First-principles data

crystal & symmetry & case & method & remark & result \\
\hline
CaZrPt$_2$ & No. 123 & - & DFT (r2SCAN) & - & plasma frequency ω$_p$ 5.06 eV; rms electron group velocity at E$_F$ 6.01 ×10⁵ m/s; ρ·λ 12.3 ×10⁻¹⁶ Ω m²; minimum unscreened plasma frequency 4.63 eV; ω$_p$,max 5.27 eV; product of resistivity and electron mean free path along the most favourable axis 12.1 ×10⁻¹⁶ Ω m² \\
Y$_3$Mg$_3$CuAgZn & No. 174 & - & DFT (r2SCAN) & - & shear modulus 26.6 GPa; Young's modulus 69.7 GPa; Poisson ratio 0.31; crystal density 4.72 g/cm³; bulk modulus B 61.4 GPa; universal elastic anisotropy index 1.3 \\
YNi$_4$Ag & No. 216 & - & r2SCAN with spin–orbit coupling & - & m$_{orb}$(Ni) for M ∥ a 0.037 μ_B \\
Au$_8$In$_2$Ga & No. 71 & - & DFT (r2SCAN) & - & PDOS(E$_F$) of gold 5d orbitals per eV per atom of Au 0.086; PDOS(E$_F$) of indium 5s orbitals per eV per atom of In 0.12; PDOS(E$_F$) of indium 5p orbitals per eV per atom of In 0.41; PDOS(E$_F$) of gallium 4s orbitals per eV per atom of Ga 0.12; PDOS(E$_F$) of gallium 4p orbitals per eV per atom of Ga 0.31 \\
Sr3TeSe2 & P-3m1 & holes & HSE06 with spin–orbit coupling & - & maximum PF/τ at room temperature 3.2 ×10¹⁰ W/(m K² s); maximum PF/τ at 600 K 7.7 ×10¹⁰ W/(m K² s); maximum PF/τ at 900 K 13 ×10¹⁰ W/(m K² s) \\
Ti3GeO8 & C222 & Sm on Ti's site, site 4k at 0.25 0.25 0.75 & r2SCAN with HSE06 band edges & - & spectral width of the emission at room temperature (e⁻ capture, initial q = 0) 0.73 eV \\
In0.0625Al0.9375As0.8125P0.1875/Ge on GaAs(110) & - & - & HSE06 with spin–orbit coupling & this method failed a lab check: barrier for electrons & conduction-band edge of Ge above that of In$_{0.0625}$Al$_{0.9375}$As$_{0.8125}$P$_{0.1875}$ -0.003 eV \\
AgPdF6 & P-1 & - & DFT (r2SCAN) & - & energy above hull (E$_{hull}$) 0.0 meV/atom; cohesive energy E$_c$ 2.95 eV/atom; crystal density 5.13 g/cm³ \\
yuanjiangite (AuSn) & - & - & r2SCAN+rVV10 & - & bulk elastic modulus 92 GPa \\
HfSb & No. 63 & - & DFT (r2SCAN) & - & mean imaginary part of the interband dielectric function from 800 to 2500 nm 24 \\
Mg2AlSi2 & Immm & - & WC & - & density of electronic states g(E) within roughly 0.2 eV on either side of the Fermi level 0.349 states/eV per atom \\
TiNi$_{14}$Sb & No. 123 & - & r2SCAN with spin–orbit coupling & - & Ti orbital moment for magnetization along the c axis -0.005 μ_B; m$_{orb}$(Ti) for M ∥ a -0.005 μ_B \\
Ta7W & R-3m & - & r2SCAN+rVV10 & - & magnetic moment per atom 0.00 μ_B/atom \\
Ti3Sn & Pm-3m & - & WC & - & cell volume per atom 17.4 Å^3/atom \\
AuO & C2/m & - & r2SCAN+rVV10 shifted to the HSE06 gap & - & static refractive index n(0) 3.31; electronic part of the relative permittivity (ε$_{el}$) 11.0; RI at 589 nm 2.61; Δn (long-wavelength limit) 1.624; birefringence at 589 nm 1.439; photon energy hν at the 1 per micron onset of direct absorption 1.35 eV \\
NbRhZn & No. 194 & - & DFT (r2SCAN) & - & ρλ figure of merit along the worst transport axis 9.03 ×10⁻¹⁶ Ω m² \\
Ti$_2$Mn$_2$Ir$_2$AlSi & No. 115 & - & DFT (r2SCAN) & - & total spin mag. moment incl. SO coupling 0.99 μB per formula unit \\
eulytite (Bi$_4$Si$_3$O$_{12}$) & - & (110) surface plane & DFT (r2SCAN) & - & E$_{vac}$ − E$_{VBM}$ 6.50 eV \\
Mo$_8$Cr & No. 139 & ε$_{biax}$ = -2% in the (001) plane & HSE12s & - & computed VBM–CBM gap 0.00 eV \\
Ba$_3$SrTaNbO$_9$ & No. 156 & +3% biaxial strain in (0001), no Poisson relaxation & GW (G0W0@HSE06) & - & computed direct gap E$_g$,dir 5.230 eV \\
Ga & No. 64 & - & DFT (r2SCAN) & - & vib. free energy (50 K) 24 meV/atom; vib. free energy (100 K) 18 meV/atom; vib. free energy (200 K) -6 meV/atom; vib. free energy (298 K) -42 meV/atom; vib. free energy (600 K) -196 meV/atom; vib. free energy (1000 K) -459 meV/atom \\
Fr$_4$HfTe$_4$ & No. 121 & - & MS0 & - & hole effective mass m$_h$* harmonically averaged over directions 1.566 m₀ \\
Li$_2$MgSi & No. 215 & holes & HSE06 with spin–orbit coupling & - & maximum PF/τ at room temperature 38 ×10¹⁰ W/(m K² s); maximum PF/τ at 600 K 78 ×10¹⁰ W/(m K² s); maximum PF/τ at 900 K 120 ×10¹⁰ W/(m K² s) \\
AgZn$_2$AlTe$_4$ & No. 121 & - & r2SCAN+rVV10 & - & formation energy from the elements -0.46 eV/atom \\